Calculated properties

crystal  symmetry  functional  result
LiNbO3-type lithium tantalate  -  SevenNet-l3i5 (machine-learned potential)  volume of the unit cell (hexagonal axes) 327.4 Å³; number of atoms in the cell 30
LuTaO₄ (lutetium tantalate)  #18  r²SCANh  volume of the unit cell 149.5 Å³; number of formula units Z 2; volume per atom 12.46 Å³
LiZr₃Au₂N  #227  DFT-r2SCAN  volume of the unit cell (Z = 16) 1847 Å³
L12 Fe₃Ge  -  SevenNet-l3i5 (machine-learned potential)  volume of the unit cell 48.95 Å³; number of formula units Z 1
CoPd2NiSi4  Pm  SevenNet-l3i5 (machine-learned potential)  volume of the unit cell (16 atoms) 217.4 Å³
MnP₂O₇  #14  r²SCAN+U  volume of the unit cell 462.0 Å³; number of formula units Z 4
Fe4Co  Fmmm  DFT-r2SCAN  volume of the unit cell (20 atoms) 230.4 Å³
TeCl₄ (tellurium tetrachloride)  #15  vdW-DF2  volume of the unit cell 2535 Å³; number of formula units Z 16; volume per atom 31.69 Å³